crystal	space group	system	theory	remark	result
NaAgZn$_2$F$_6$	P4/mmm	-	PBEsol	doubtful	hole eff. mass (directional harmonic avg.) 1.180 m₀
AlGa3S4	C2	-	LDA	-	hole eff. mass (directional harmonic avg.) 0.501 m₀
C26H8I2F14N2O4	P-1	-	HSE06+D3(BJ)	doubtful	hole eff. mass (directional harmonic avg.) 5.658 m₀
LiLa$_2$CuO$_2$Se$_2$	P$\bar{4}$m2	-	PBEsol	-	hole eff. mass (directional harmonic avg.) 0.588 m₀; isotropic shear modulus μ (Hill approximation) 43.53 GPa; Hill-averaged Young's modulus 109.5 GPa; c$_{11}$ 161.3 GPa; c$_{12}$ 41.71 GPa
Mg$_2$RuH$_6$	Fm$\bar{3}$m	uniaxial strain ∥ [111]: -1%	PBEsol	doubtful: two programs disagree under PBEsol	hole eff. mass (directional harmonic avg.) 8.338 m₀
Ba2GeSe4	P21/m	+3% biaxial strain in the (100) plane	PBEsol	-	hole eff. mass (directional harmonic avg.) 0.413 m₀; energy relative to the unstrained structure 7.009 meV atom⁻¹; half-trace of the in-plane stress tensor (compression negative) 1.256 GPa
Al3As2Sb	P63mc	-	PBEsol	-	hole eff. mass (directional harmonic avg.) 0.249 m₀; isotropic shear modulus μ (Hill approximation) 33.81 GPa; Hill-averaged Young's modulus 86.27 GPa; c$_{11}$ 113.4 GPa; c$_{12}$ 43.50 GPa
Na$_2$ReF$_6$	P$\bar{3}$m1	-	PBEsol	doubtful	hole eff. mass (directional harmonic avg.) 4.522 m₀
LiTaIrAl	F$\bar{4}$3m	-	LDA (VWN)	-	hole eff. mass (directional harmonic avg.) 0.263 m₀
C$_7$H$_5$IO$_2$	P2$_1$	pressurized to 1.5 GPa	vdW-DF	doubtful	hole eff. mass (directional harmonic avg.) 1.492 m₀
Be$_2$Cd$_3$SSe$_4$	I$\bar{4}$m2	+3% equibiaxial strain in (001)	r2SCAN	-	hole eff. mass (directional harmonic avg.) 0.366 m₀; energy relative to the unstrained structure 8.513 meV atom⁻¹; half-trace of the in-plane stress tensor (compression negative) 1.999 GPa
SrZrBiSbO$_8$	Cm	-	vdW-DF3-opt1	-	hole eff. mass (directional harmonic avg.) 2.664 m₀
Mg$_3$HgS$_2$Te$_2$	P3m1	-	r2SCAN	-	hole eff. mass (directional harmonic avg.) 0.298 m₀